Computed values

Crystal  Symmetry  System  Theory  Remark  Result
Lu on AlP(001)  -  -  r²SCAN with HSE06 band edges  this method failed a lab check: a barrier's change between two contacts on one III–V crystal; this method failed a lab check: a barrier's change between two nitrides or other such compounds on Si or Ge  E_c − E_F at the interface 0.41 eV; E_F − E_v at the interface 1.85 eV
Nb2WZr  P4/mmm  -  DFT-r2SCAN  -  modulus of elasticity in shear 21.8 GPa; Young's modulus 62.6 GPa; Poisson's ratio 0.43; D_calc 10.3 g/cc; bulk modulus (K) 157 GPa; universal anisotropy factor A_U 11
ordered Hf0.25Zr0.75C  Pm-3m  dilute Cu dopant  DFT-r2SCAN  -  E_sol(Cu) 2.24 eV; dissolution energy of copper at saturation 2.27 eV; Cu impurity relaxation volume Ω_rel 10.1 Å^3; enthalpy of solution at saturation relative to that from the pure element 0.03 eV
AuNbS2  P63/mmc  -  DFT-r2SCAN  -  D(E_F) with spin-orbit interaction 0.04 per eV per atom
S8Zr5  C2/m  -  DFT-r2SCAN  -  ΔE_f -1.8 eV per atom
mercurous sulfate (Hg2SO4)  P2/c  -  r²SCAN+rVV10  -  mean Bader charge on mercury atoms 0.70 e; mean Bader charge on sulfur atoms 4.04 e; mean Bader charge on oxygen atoms -1.36 e
K3Pb2PaTe6  C2/m  -  r²SCAN+rVV10  -  electric field gradient V_zz at Pb -3.73 ×10²¹ V/m²; η_Q(Pb) 0.16; electric field gradient V_zz at Pa 4.71 ×10²¹ V/m²; η_Q(Pa) 0.14
C7H8ClNO6  P-1  -  r²SCAN+rVV10 shifted to the HSE06 gap  -  static refractive index n(0) 1.73; high-frequency dielectric constant 2.98; index of refraction n for 589 nm light 1.76; birefringence in the long-wavelength limit 0.311; optical anisotropy Δn (589 nm) 0.352; Abbe value 27
CaLiSb  Pnma  -  DFT-r2SCAN  -  nearest-neighbour bond length d(Li–Sb) 2.79 Å; nearest-neighbour bond length d(Ca–Sb) 3.20 Å
B4Fe3Mn  Pmm2  -  DFT-HSE06  -  net magnetic moment μ 1.2 μ_B/atom
ordered Hf0.5Ti0.5Rh3In2  Amm2  -  DFT-PBEsol  -  atomic volume 16 Å3/atom
Al3Ti4Zn  P4/mmm  -  DFT-r2SCAN  -  ΔE_f -0.4 eV per atom
F6NaNiRu  C2/m  -  r²SCAN+U  -  effective DOS N_v (T = 300 K) 5.1e+20 cm⁻³; VB1–VB2 splitting in the spin channel of the VBM 0.35 eV; magnitude of the VBM offset between spin channels 0.38 eV
corundum (alumina)  -  Ca-for-Al substitution  PBE0  -  (2+/+) charge transition level above the VBM 0.63 eV; (+/0) charge transition level above the VBM 1.02 eV; (0/-) charge transition level above the VBM 1.37 eV
Ge3PdY4  Pmm2  -  DFT-r2SCAN  -  Bader volume averaged over Y sites 16.8 Å^3; Bader volume averaged over Pd sites 29.8 Å^3; Bader volume averaged over Ge sites 28.9 Å^3
Cu2FeSe4Si  I-42m  -  DFT-r2SCAN  -  occupation n_3d per Cu atom 9.8; occupied Cu 3d band centre relative to the VBM -1.88 eV; occupation n_3d per Fe atom 6.4; occupied Fe 3d band centre relative to the VBM -2.95 eV; occupation n_3p per Si atom 2.3; occupation n_4p per Se atom 4.7